Simulation summary

Crystal & Space group & Theory & Energy above the convex hull [meV/atom] & Cohesive energy E$_c$ [eV/atom] & Electronic DOS g(E$_F$) [per eV per atom] & γ$_{bare}$ [mJ/(mol K²)] & D$_{calc}$ [g/cc] \\
\hline
Y$_6$Ga$_2$Al intermetallic & P$\bar{6}$2m & r2SCAN & 42 & 4.22 & 0.57 & 12.15 & 4.76 \\